Within DFT (PBEsol), hexagonal ZrAuCu (P-6m2) is found to have a cell volume (3 atoms) of 49.37 Å³. Within rev-vdW-DF2, trigonal CuGeIn2O5 (P3m1) is found to have a cell volume (9 atoms) of 113.3 Å³ and a volume per atom of 12.59 Å³. triclinic FeV2O5 (P-1) was studied in r²SCAN+U, where its cell volume equals 194.9 Å³ and its number of atoms in the cell equals 16. trigonal Sn5Ge10Pb (P3m1) was studied in r2SCAN meta-GGA, where its cell volume equals 442.8 Å³ and its number of formula units Z equals 1. HfMo2N3 (P63/mmc) was studied in SevenNet-l3i5 (machine-learned potential), where its cell volume (Z = 2) equals 131.5 Å³. hexagonal MnCo (P-6m2) was studied in PET-OMAD-S (machine-learned potential), where its cell volume equals 20.02 Å³ and its number of formula units Z equals 1. orthorhombic Al3BP4 (Pmm2) was studied in r2SCAN meta-GGA, where its cell volume (8 atoms) equals 145.2 Å³. Within r²SCAN+rVV10, rhombohedral Hg2SnBr2 (R-3m) is found to have a cell volume (hexagonal axes) of 507.3 Å³, a number of formula units Z of 3 and a volume per atom of 33.82 Å³.